Calculations on RhSi on GaN(0001) with r²SCAN yield a specific interface energy γi of 1.74 J m⁻².

Calculations on a film with its surfaces parallel to the (100) planes of GeZr₂ (about 8 Å thick, with Sn for the outermost Ge) with HSEsol yield a density of states N(E) averaged over approximately EF ± 0.2 eV of 0.868 states/eV per atom.

Calculations on Rb3TaO4 (P213) with r²SCAN yield a mean atomic volume of 21.9 A^3/atom.

With r2SCAN+rVV10, we obtain for TaTe₂ (P6₃/mmc) a density of states at the Fermi level with spin-orbit coupling of 0.57 per eV per atom.